First-principles data

At the hybrid DFT (HSE06) level, Ce1 Co1 F6 Rb1 [Imma, #74] shows a calculated minimum direct band gap of 4.39 eV.
According to hybrid DFT (HSE06), Br8 Cs1 Fe2 Sr1 [P-1, #2] has a calculated minimum direct band gap of 1.25 eV.
At the DFT (r2SCAN) level, orthorhombic Ca$_5$Ga$_2$P$_6$ [Pbam, orthorhombic] shows a mean Bader atomic volume of calcium of 13.6 Å^3, a mean Bader atomic volume of gallium of 15.6 Å^3 and a mean Bader atomic volume of phosphorus of 31.0 Å^3.
At the hybrid DFT (HSE06) level, tetragonal W$_2$FePt$_9$ [P4/mmm, tetragonal] shows a magnetic moment of 0.16 μB per atom.
At the DFT (r2SCAN) level, tetragonal YMg$_2$Sn$_2$ [P4/mmm, tetragonal] shows an unscreened free-electron (Drude) plasma energy of 4.82 eV, a lowest unscreened intraband plasma energy over electric-field directions of 4.00 eV, a lowest-energy plasmon of 12.87 eV, a localised surface plasmon Q factor (−ε$_1$/ε$_2$) for 633 nm light of 0.12, a percentage of solar radiation absorbed by an opaque slab of 40 % and a visible light transmittance of a 10 nm film of 22 %.
At the DFT (r2SCAN) level, a (110) slab of orthorhombic FeAl$_6$ [Cmcm, orthorhombic] (top layer Al, then 2 Al) shows a surface formation energy of 1.32 J m⁻².
According to DFT (r2SCAN), tetragonal CaCuCmO$_3$Cl [P4/nmm, tetragonal] has an average electron effective mass of 1.10 m₀.
According to DFT (r2SCAN), tetragonal MnFe$_8$ [I4/mmm, tetragonal] has an abs. cross section per particle volume (small sphere in water, 400–700 nm) of 13 μm²/μm³ and an abs. cross section per particle volume (small sphere in water, 700–1350 nm) of 4.4 μm²/μm³.